Calculated properties

We ran r²SCAN on La3Rh2PtIn3 in P-62m and found that its bare Drude plasma energy is 3.27 eV, its minimum Drude plasma frequency over polarization directions is 2.50 eV, its position of the lowest plasmon resonance is 12.03 eV, its opaque-surface solar absorptance α_sol is 43 %, its VLT (10 nm film) is 23 % and its hyperbolic bandwidth is 0.00 eV. When Mg5AuIn4 in P4/mmm is calculated with r²SCAN, the bare Drude plasma energy is 8.63 eV, the minimum Drude plasma frequency over polarization directions is 7.36 eV, the position of the lowest plasmon resonance is 11.18 eV, the localized surface plasmon resonance quality factor −ε1/ε2 at 633 nm is 1.9, the opaque-surface solar absorptance α_sol is 15 % and the VLT (10 nm film) is 20 %. When SrReO2N in Pmma is calculated with r²SCAN, the bare Drude plasma energy is 4.15 eV, the minimum Drude plasma frequency over polarization directions is 1.87 eV, the position of the lowest plasmon resonance is 13.80 eV, the opaque-surface solar absorptance α_sol is 51 % and the hyperbolic bandwidth is 1.07 eV. When Sc4Rh2Ga in R-3m is calculated with r²SCAN, the bare Drude plasma energy is 2.96 eV, the minimum Drude plasma frequency over polarization directions is 2.81 eV, the position of the lowest plasmon resonance is 13.15 eV, the localized surface plasmon resonance quality factor −ε1/ε2 at 633 nm is 0.04, the opaque-surface solar absorptance α_sol is 47 % and the VLT (10 nm film) is 36 %. We ran r²SCAN on La2Pd6BAs in R-3m and found that its bare Drude plasma energy is 2.66 eV, its minimum Drude plasma frequency over polarization directions is 2.42 eV, its position of the lowest plasmon resonance is 10.32 eV, its opaque-surface solar absorptance α_sol is 48 %, its VLT (10 nm film) is 30 % and its hyperbolic bandwidth is 0.00 eV. We ran r²SCAN on Mg8GaAl2 in Immm and found that its bare Drude plasma energy is 5.49 eV, its minimum Drude plasma frequency over polarization directions is 5.38 eV, its position of the lowest plasmon resonance is 12.12 eV, its localized surface plasmon resonance quality factor −ε1/ε2 at 633 nm is 0.92, its opaque-surface solar absorptance α_sol is 23 % and its VLT (10 nm film) is 11 %. We ran r²SCAN on Ta2MoMn in Fm-3m and found that its bare Drude plasma energy is 5.59 eV, its position of the lowest plasmon resonance is 15.54 eV, its opaque-surface solar absorptance α_sol is 41 %, its VLT (10 nm film) is 16 % and its interband ε2 averaged over 800–2500 nm is 33. When Ca2LaAg4 in Immm is calculated with r²SCAN, the bare Drude plasma energy is 4.04 eV, the minimum Drude plasma frequency over polarization directions is 3.52 eV, the position of the lowest plasmon resonance is 10.00 eV, the localized surface plasmon resonance quality factor −ε1/ε2 at 633 nm is 0.99, the opaque-surface solar absorptance α_sol is 30 % and the VLT (10 nm film) is 44 %. We ran r²SCAN on Ti4Al2ON in P-3m1 and found that its bare Drude plasma energy is 3.06 eV, its minimum Drude plasma frequency over polarization directions is 2.21 eV, its position of the lowest plasmon resonance is 15.30 eV, its opaque-surface solar absorptance α_sol is 46 %, its VLT (10 nm film) is 22 % and its hyperbolic bandwidth is 0.00 eV. When Y2ZnAl3 in P63/mmc is calculated with r²SCAN, the bare Drude plasma energy is 4.02 eV, the minimum Drude plasma frequency over polarization directions is 3.46 eV, the position of the lowest plasmon resonance is 14.09 eV, the opaque-surface solar absorptance α_sol is 41 %, the VLT (10 nm film) is 21 % and the hyperbolic bandwidth is 0.00 eV. When La3Ga in P21/m is calculated with r²SCAN, the bare Drude plasma energy is 3.11 eV, the minimum Drude plasma frequency over polarization directions is 2.57 eV, the position of the lowest plasmon resonance is 9.82 eV, the localized surface plasmon resonance quality factor −ε1/ε2 at 633 nm is 0.37, the opaque-surface solar absorptance α_sol is 33 % and the VLT (10 nm film) is 18 %. We ran r²SCAN on ScMgAuAl in F-43m and found that its bare Drude plasma energy is 5.50 eV, its position of the lowest plasmon resonance is 12.77 eV, its localized surface plasmon resonance quality factor −ε1/ε2 at 633 nm is 0.27, its opaque-surface solar absorptance α_sol is 41 %, its VLT (10 nm film) is 41 % and its interband ε2 averaged over 800–2500 nm is 28.